Crystal  Space group  Theory  Result
AuAlSe2  R-3m  HSE06  unit cell volume (hexagonal axes, 12 atoms) 275.4 Å³
Li$_3$AlSb$_2$  I$\bar{4}$2d  GGA-PBE  unit cell volume 544.1 Å³; number of formula units Z 4
211 MAX phase Ti$_2$AlC  -  rev-vdW-DF2  unit cell volume (Z = 2) 111.3 Å³
SrPb2Te3  P-3m1  HSE06  unit cell volume 214.5 Å³; number of formula units Z 1
BaCaSn$_2$O$_6$  P4/mmm  PET-OMat-S (machine-learned potential)  unit cell volume 140.6 Å³; number of formula units Z 1; volume per atom 14.06 Å³
ordered Sc$_{0.8}$In$_{0.2}$N  Immm  OFR2  unit cell volume (20 atoms) 231.2 Å³; volume per atom 11.56 Å³
C16 Al$_2$Cu  -  vdW-DF-C09  unit cell volume (Z = 4) 177.1 Å³
MgCd$_2$ZnTe$_4$  P$\bar{4}$2m  HSEsol  unit cell volume (8 atoms) 257.0 Å³; volume per atom 32.12 Å³